{"formula": "tetragonal Al3Co2", "sg": "I4/mmm, tetragonal", "xc": "PET-OMat-S (machine-learned potential)", "elastic constant C44 [GPa]": 122.5, "Poisson's ratio (Hill average)": 0.297, "longitudinal speed of sound in a polycrystal [km/s]": 6.649, "transverse speed of sound in a polycrystal [km/s]": 3.572, "elastic Debye temperature [K]": 512.6}
{"formula": "C14H16N4S2Si", "sg": "P-1", "xc": "r²SCAN+rVV10", "electron effective mass [m_e]": 5.60}